DFT results

Ag3WO3F3 (R3) by r2SCAN meta-GGA → elastic constant (C11) 103 GPa, elastic constant (C12) 80.8 GPa, elastic constant (C13) 44.5 GPa, elastic constant (C33) 52.3 GPa, elastic constant (C44) 6.7 GPa, elastic constant (C14) -2.0 GPa
intermetallic MgPtIn (I4mm), (100) surface, film thickness 12.1 Å by HSE06 hybrid DFT → work function 3.98 eV
BaMn2Bi2 (I4/mmm), at 1.5 GPa by DFT (PBEsol) → lowest optical phonon at the zone centre (negative if imaginary) 45.96 cm⁻¹
Zr2Ti2MoC4 (Cm), -1.5% biaxial strain in the (001) plane by r2SCAN meta-GGA → longest distance from C to its first shell of neighbours 2.340 Å, strain normal to the (001) plane 0.728 %
intermetallic Y3ZnIn3 (C2/m) by r2SCAN meta-GGA → mean Bader basin volume (Y) 18.7 Å³, mean Bader basin volume (Zn) 22.2 Å³, mean Bader basin volume (In) 34.1 Å³
intermetallic MgLaPd2 (P4/mmm) by r2SCAN meta-GGA → volume 20.2 Å³ per atom
a-Ga2O3–ZnO (33.3 mol% Ga2O3, 66.7 mol% ZnO) by r2SCAN+rVV10 (remark: a learned potential made the glass) → electronic dielectric constant 3.76, static dielectric constant 11.7
interface between AuZn and InP (001) by r2SCAN meta-GGA → interface energy 0.56 J/m²
Heusler-type Mn3Si, cobalt incorporated on the manganese sublattice (CoMn) (next to 4 Mn and 4 Si), substituted fraction x = 1/24 by DFT (PBEsol) (remark: doubtful) → lattice constant a 5.561 Å, mean distance from the doped site to its 8 nearest neighbours 2.410 Å, change in volume per atom -0.194 %
magnesium copper silicide (MgCu2Si) (Cmcm) by r2SCAN meta-GGA → bulk modulus 91 GPa
K2PbGeBr6 (R3), at 6 GPa by HSE06 hybrid DFT → lowest optical phonon at the zone centre (negative if imaginary) 33.22 cm⁻¹
(NH4)2CO3·H2O (Pnma) by r2SCAN+rVV10 → nearest neighbours (H–O) 0.98 Å, nearest neighbours (H–N) 1.04 Å, nearest neighbours (C–O) 1.29 Å
CuGe2P3 (Cc) by HSE06 with spin–orbit coupling → undoped conductivity over relaxation time (third, 300 K) 3.4e-06 ×10¹⁸ per Ω m s, undoped conductivity over relaxation time (third, 600 K) 0.0052 ×10¹⁸ per Ω m s, undoped conductivity over relaxation time (third, 900 K) 0.081 ×10¹⁸ per Ω m s
calcium ruthenium boride (CaRu3B2) (P6/mmm) by r2SCAN meta-GGA → reflectance (450 nm) 36 %, reflectance (550 nm) 47 %, reflectance (633 nm) 48 %, reflectance (650 nm) 50 %
intermetallic Hf2MoPd (Fm-3m) by r2SCAN meta-GGA → elastic constant (C11) 288 GPa, elastic constant (C12) 112 GPa, elastic constant (C44) 70.6 GPa
Ag5SbS4 (Cmc21), on the r2SCAN structure by LAK → theoretical band gap 1.40 eV [measured: band gap = 1.6 eV (stephanite)]
calcium arsenide (CaAs3) (P-1) by r2SCAN meta-GGA → nearest neighbours (As–As) 2.43 Å, nearest neighbours (Ca–As) 3.02 Å
Co (111) [Fm-3m] deposited on In2Ge2O7 (010) [C2/m] by r2SCAN+rVV10 → shortest distance across 2.11 Å, interface dipole 0.32 eV
calcium niobium oxide (CaNb2O4) (Pbcm) by r2SCAN meta-GGA → mean Bader charge (Ca) 1.60 e, mean Bader charge (Nb) 1.80 e, mean Bader charge (O) -1.30 e
IrWTe4 (Cm) by r2SCAN+rVV10 shifted to the HSE06 gap → theoretical onset above band gap 0.17 eV, onset of direct absorption at 10 per μm 1.29 eV, direct absorption at 589 nm 31 per μm, efficiency of an ideal solar cell 0.5 μm thick by direct absorption 19.3 %
magnesium tantalum oxide (Mg3Ta6O11) (P-3m1), bromine incorporated on the oxygen sublattice (BrO) (next to 4 Ta), substituted fraction x = 1/22 by HSE06 hybrid DFT (remark: doubtful: it includes the strain energy of another functional's geometry) → substitution energy 7.93 eV
Ga5P3Te2S (Pmm2) by r2SCAN meta-GGA → theoretical least direct gap 1.34 eV, theoretical band gap with spin-orbit coupling 1.09 eV
CsVO(PO4) (P2_12_12_1) by r2SCAN+U → electron density of states mass 7.7 m_e, effective density of conduction states at 300 K 5.4e+20 per cm³, distance to the next conduction band of its spin 0.00 eV, distance to the conduction bottom of the other spin 0.69 eV, hole mass 49 m_e, hole density of states mass 17 m_e
cadmium beryllium sulfide (Cd4BeS5) (I-4), vanadium incorporated on the cadmium sublattice by r2SCAN with HSE06 band edges → unpaired electrons (charge +2) 1, unpaired electrons (charge +1) 2, unpaired electrons (charge 0) 3